{"formula": "Si2CN4(100) [Aea2] covered by CuInSe2(110) [I-42d]", "xc": "r²SCAN+rVV10 with HSE06 band edges", "valence band step from Si2CN4 to CuInSe2 [eV]": 1.42, "conduction band step from Si2CN4 to CuInSe2 [eV]": -3.61}
{"formula": "NiF2(101) [P42/mnm] covered by NaBiO3(0001) [R-3]", "xc": "r²SCAN+rVV10 with HSE06 band edges", "valence band step from NiF2 to NaBiO3 [eV]": 1.57, "conduction band step from NiF2 to NaBiO3 [eV]": -1.78}